Calculations on Im-3m Ta(100) on P2/c LuTaO4(11-1) with r²SCAN+rVV10 yield a shortest film–substrate distance of 1.97 Å and a dipole-induced potential shift at the interface of -0.13 eV.